Calculated properties

| compound | symmetry | method | result |
|---|---|---|---|
| SnCuHf | P63mc | PBEsol + spin-orbit coupling | plasma energy ħω_p along a 2.1 eV; Drude plasma energy ħω_p in the c direction 4.1 eV |
| Ni2LaB2C | I4/mmm | DFT (r2SCAN) | unscreened plasma frequency 4.6 eV; root mean square electron velocity on the Fermi surface 0.52 ×10⁶ m/s; ħω_ln 25 meV; λ-weighted rms phonon frequency √⟨ω²⟩ 39 meV; electron-phonon coupling constant λ times mean square phonon energy 480 meV²; median phonon energy weighted by α²F(ω)/ω 20 meV |
| Ni4YSi | Cmmm | DFT (r2SCAN) | plasma energy ħω_p along a 3.9 eV; ωp (E ∥ b) 5.1 eV; Drude plasma energy ħω_p in the c direction 4.3 eV |
| NiYP | P63/mmc | DFT (r2SCAN) | plasma energy ħω_p along a 3.9 eV; Drude plasma energy ħω_p in the c direction 3.0 eV |
| AlMg16Ba2 | R3m | DFT (r2SCAN) | unscreened plasma frequency 2.9 eV; root mean square electron velocity on the Fermi surface 0.44 ×10⁶ m/s; ħω_ln 16 meV; λ-weighted rms phonon frequency √⟨ω²⟩ 20 meV; electron-phonon coupling constant λ times mean square phonon energy 110 meV²; median phonon energy weighted by α²F(ω)/ω 17 meV |
| LaIrGe | I41md | DFT (r2SCAN) | unscreened plasma frequency 2.3 eV; root mean square electron velocity on the Fermi surface 0.39 ×10⁶ m/s; density of states at the Fermi level for both spins 0.31 per eV per atom; λ 0.37; electron–phonon transport coupling constant λtr 0.37; λtr-weighted median phonon energy 8.6 meV |